When trigonal AgNi2Se3 in P-3m1 is calculated with DFT-HSE06, the calculated bandgap is 0.00 eV.

We ran r2SCAN+U on orthorhombic Mg14ZnFeO16 in Pmmm (remark: without LO-TO splitting) and found that its maximum zone-center phonon frequency (no LO-TO splitting) is 627 cm^-1.

We ran r2SCAN with HSE06 band edges on an O monovacancy (V_O) in triclinic Zr2ON2 in P1 (Wyck. 1a, frac. coords. 0.52 0.06 0.84) (remark: further charges may be stable) and found that its number of unpaired electrons in the +2 charge state is 0.00, its number of unpaired electrons in the +1 charge state is 1 and its number of unpaired electrons in the 0 charge state is 0.00.

When tetragonal SrS2(001)/cubic InAs(100) is calculated with r2SCAN+rVV10, the minimum distance across the interface d_min is 2.31 angstrom and the interface dipole barrier is 0.22 eV.